Within r2SCAN, BaSrSn in Pnma, no. 62 is found to have an isochoric heat capacity (50 K) of 48.9 J/(mol K), an isochoric heat capacity (100 K) of 66.3 J/(mol K), an isochoric heat capacity (200 K) of 72.6 J/(mol K), an isochoric heat capacity (298 K) of 73.8 J/(mol K), an isochoric heat capacity (600 K) of 74.7 J/(mol K) and an isochoric heat capacity (1000 K) of 74.7 J/(mol K).

KPrO2 in R-3m was studied in r2SCAN, where its isochoric heat capacity (50 K) equals 20.4 J/(mol K), its isochoric heat capacity (100 K) equals 48.4 J/(mol K), its isochoric heat capacity (200 K) equals 77.6 J/(mol K), its isochoric heat capacity (298 K) equals 88.4 J/(mol K), its isochoric heat capacity (600 K) equals 96.8 J/(mol K) and its isochoric heat capacity (1000 K) equals 98.8 J/(mol K).

Within r²SCAN+rVV10, CuAlCr$_4$Te$_8$ in F$\bar{4}$3m, no. 216 is found to have an isochoric heat capacity (50 K) of 122 J/(mol K), an isochoric heat capacity (100 K) of 234 J/(mol K), an isochoric heat capacity (200 K) of 311 J/(mol K), an isochoric heat capacity (298 K) of 330 J/(mol K), an isochoric heat capacity (600 K) of 344 J/(mol K) and an isochoric heat capacity (1000 K) of 347 J/(mol K).

BaGe$_4$O$_9$ in P321, no. 150 was studied in r2SCAN, where its isochoric heat capacity (50 K) equals 43 J/(mol K), its isochoric heat capacity (100 K) equals 106 J/(mol K), its isochoric heat capacity (200 K) equals 196 J/(mol K), its isochoric heat capacity (298 K) equals 249 J/(mol K), its isochoric heat capacity (600 K) equals 315 J/(mol K) and its isochoric heat capacity (1000 K) equals 336 J/(mol K).

Within r2SCAN, Na$_6$WP$_4$ in P6$_3$mc, no. 186 is found to have an isochoric heat capacity (50 K) of 69 J/(mol K), an isochoric heat capacity (100 K) of 164 J/(mol K), an isochoric heat capacity (200 K) of 233 J/(mol K), an isochoric heat capacity (298 K) of 253 J/(mol K), an isochoric heat capacity (600 K) of 268 J/(mol K) and an isochoric heat capacity (1000 K) of 273 J/(mol K).

NbSn$_2$ in Fddd, no. 70 was studied in r2SCAN, where its isochoric heat capacity (50 K) equals 31.2 J/(mol K), its isochoric heat capacity (100 K) equals 55.5 J/(mol K), its isochoric heat capacity (200 K) equals 68.7 J/(mol K), its isochoric heat capacity (298 K) equals 72.0 J/(mol K), its isochoric heat capacity (600 K) equals 74.1 J/(mol K) and its isochoric heat capacity (1000 K) equals 74.7 J/(mol K).

thiospinel Ni2CoS4 in Fd-3m was studied in r2SCAN, where its isochoric heat capacity (50 K) equals 20.3 J/(mol K), its isochoric heat capacity (100 K) equals 72.8 J/(mol K), its isochoric heat capacity (200 K) equals 133.7 J/(mol K), its isochoric heat capacity (298 K) equals 154.0 J/(mol K), its isochoric heat capacity (600 K) equals 169.4 J/(mol K) and its isochoric heat capacity (1000 K) equals 172.9 J/(mol K).

Within r2SCAN, CuPtRhS$_4$ in Imma, no. 74 is found to have an isochoric heat capacity (50 K) of 28.0 J/(mol K), an isochoric heat capacity (100 K) of 74.9 J/(mol K), an isochoric heat capacity (200 K) of 132.3 J/(mol K), an isochoric heat capacity (298 K) of 153.3 J/(mol K), an isochoric heat capacity (600 K) of 168.7 J/(mol K) and an isochoric heat capacity (1000 K) of 172.2 J/(mol K).